* Ag2Ta4O11 [R-3c, #167], Ag_i, atomic chemical potentials pinned by the products of host decomposition: r²SCAN with HSE06 band edges defect formation energy at mid-gap 1.51 eV